Q: What does GGA-PBE give for TaZrCN [R3m]?
A: The unit-cell volume (hexagonal axes, 12 atoms) is 140.9 Å³ and the volume per atom is 11.74 Å³.

Task: estimate the GGA-PBEsol result for rock-salt SnTe [Fm3̄m].
Answer: unit-cell volume (Z = 4) 247.4 Å³

Q: What does rev-vdW-DF2 give for TiSn₂S₄Se₂ [C2/m]?
A: The unit-cell volume (18 atoms) is 411.5 Å³.

Task: estimate the r²SCAN result for ScCoFeGe₂ [I4̄m2].
Answer: unit-cell volume 146.6 Å³ and number of atoms in the cell 10

Task: estimate the r2SCAN+rVV10 result for GaAlSe₂ [R3m].
Answer: unit-cell volume (hexagonal axes) 297.1 Å³, number of atoms in the cell 12 and volume per atom 24.76 Å³

Task: estimate the r²SCAN result for HfZrO4 [Pm].
Answer: unit-cell volume 67.68 Å³ and number of atoms in the cell 6

Q: What does BLYP give for TlTiO(PO4) [Pna21]?
A: The unit-cell volume (64 atoms) is 950.4 Å³.

Q: What does SevenNet-l3i5+D3(BJ) (machine-learned potential) give for Y₃InN₄ [R3̄m]?
A: The unit-cell volume (hexagonal axes) is 337.2 Å³, the number of formula units Z is 3 and the volume per atom is 14.05 Å³.

Task: estimate the r²SCAN result for La₅Ge₃As [P6₃/mcm].
Answer: unit-cell volume (Z = 2) 536.0 Å³

Task: estimate the r²SCAN result for La23TcO24(O2)12 [Pm].
Answer: unit-cell volume 1107 Å³, number of formula units Z 1 and volume per atom 15.38 Å³

Task: estimate the r²SCAN result for Sc₄Bi₃Te [Cmmm].
Answer: unit-cell volume (Z = 2) 427.7 Å³

Task: estimate the r2SCAN+rVV10 result for Sc₂CBr₂ [R3̄m].
Answer: unit-cell volume (hexagonal axes) 298.4 Å³ and number of formula units Z 3

Q: What does rev-vdW-DF2 give for Te2S4 [Cmc21]?
A: The unit-cell volume (24 atoms) is 626.6 Å³.

Task: estimate the GGA-PBEsol result for Zr₂GeO₆ [Immm].
Answer: unit-cell volume 185.7 Å³ and number of formula units Z 2

Task: estimate the rev-vdW-DF2 result for TaRe₃S₅Te₃ [Pm].
Answer: unit-cell volume (12 atoms) 249.0 Å³

Q: What does DFT-LDA give for HgSnSb₂Te₅ [P3m1]?
A: The unit-cell volume is 269.7 Å³, the number of atoms in the cell is 9 and the volume per atom is 29.97 Å³.

Q: What does SevenNet-0 (machine-learned potential) give for AgTeO₃ [P2₁/m]?
A: The unit-cell volume (20 atoms) is 287.8 Å³.

Q: What does CHGNet 0.3.0+D3(BJ) (machine-learned potential) give for Cd₂MgS₃ [P3m1]?
A: The unit-cell volume is 145.3 Å³, the number of formula units Z is 1 and the volume per atom is 24.22 Å³.

Task: estimate the r²SCAN result for InGa₃P₄ [P3m1].
Answer: unit-cell volume 172.7 Å³ and number of formula units Z 1

Q: What does r²SCAN give for SbPbAsO₆ [P312]?
A: The unit-cell volume (Z = 1) is 123.6 Å³.

Q: What does HSE give for Ba₂ZrGeO₆ [P4/mmm]?
A: The unit-cell volume (Z = 1) is 133.8 Å³.

Q: What does GGA-PBEsol give for WCoPt₂ [P4/mmm] (remark: not the ground state)?
A: The unit-cell volume is 55.55 Å³ and the number of formula units Z is 1.

Task: estimate the N12 result for KTl₂TaSe₄ [I4̄2m].
Answer: unit-cell volume (Z = 2) 505.8 Å³

Task: estimate the r²SCAN result for Hf₂Co₅B₄ [Fmmm].
Answer: unit-cell volume 452.3 Å³, number of formula units Z 4 and volume per atom 10.28 Å³

Q: What does DFT-LDA give for orthorhombic tridymite (SiO₂) [C222₁]?
A: The unit-cell volume is 307.8 Å³, the number of formula units Z is 8 and the volume per atom is 12.83 Å³.

Task: estimate the r²SCAN result for RaSr2S3 [P-3m1].
Answer: unit-cell volume 181.8 Å³ and number of atoms in the cell 6

Task: estimate the PBE+U result for KCr₃Mn₄O₁₂ [Im3̄].
Answer: unit-cell volume (40 atoms) 418.0 Å³

Task: estimate the r2SCAN+rVV10 result for PtSc₂S₄ [P1̄].
Answer: unit-cell volume (Z = 3) 425.7 Å³

Q: What does r²SCAN give for Ca₃Os₄Si₄ [I4/mmm]?
A: The unit-cell volume (22 atoms) is 412.5 Å³.

Task: estimate the r²SCAN result for Y2GeAs [Cmcm].
Answer: unit-cell volume 382.0 Å³ and number of formula units Z 4

Task: estimate the AM05 result for NbIrCo [P6₃/mmc].
Answer: unit-cell volume (6 atoms) 81.93 Å³

Task: estimate the rev-vdW-DF2 result for NaVSi2O6 [C2/c].
Answer: unit-cell volume 430.0 Å³ and number of atoms in the cell 40